First-principles data

| Crystal | Symmetry | System | Functional | Remark | Result |
|---|---|---|---|---|---|
| Be2(BO3)(OH)·H2O | P1 | p-type conduction | HSE06 + spin-orbit coupling | - | Seebeck coefficient at 600 K and a carrier concentration of 1e+18 cm⁻³ 827 μV/K; Seebeck coefficient at 600 K and a carrier concentration of 1e+19 cm⁻³ 629 μV/K; Seebeck coefficient at 600 K and a carrier concentration of 1e+20 cm⁻³ 431 μV/K; Seebeck coefficient at 600 K and a carrier concentration of 1e+21 cm⁻³ 235 μV/K |
| C12H10Cl2HgN2O4 | P-1 | - | r2SCAN+rVV10 | - | E_form -0.37 eV per atom |
| MgSnO3 | P21/m | +3% biaxial strain in the (001) plane | HSE06+D3(BJ) | - | theoretical E_g (direct) 3.545 eV; E(ε) − E(0) 10.54 meV/atom; mean biaxial stress (tension positive) 4.104 GPa |
| Pd8Cu2Bi | C2/m | - | DFT (r2SCAN) | - | shear modulus G 41.4 GPa; Young's modulus E 114 GPa; Poisson's ratio σ 0.38; D_calc 11.8 g/cm3; inverse volume compressibility 163 GPa; universal anisotropic index 1.5 |
| BePdSe2 | P42/mmc | - | DFT (r2SCAN) | - | theoretical bandgap energy 0.53 eV |
| CaMg3 | P63/mmc | - | DFT (r2SCAN) | - | optical absorption per unit volume of a small spherical particle in water between 400 and 700 nm 23 μm²/μm³; optical absorption per unit volume of a small spherical particle in water between 700 and 1350 nm 2.3 μm²/μm³ |
| CaPo | Fm-3m | - | HSE06+D3 | - | volume per atom 32.8 Å3/atom |
| Li2O(111) (antifluorite type)–Sr(111) interface | - | - | r2SCAN+rVV10 | this method failed a lab check: a work of adhesion's change between two substrates | work of separation (WoS) 0.260 J/m²; work of adhesion (capped at twice the metal surface energy) 0.256 J/m²; equilibrium wetting angle θ_eq 114 degrees |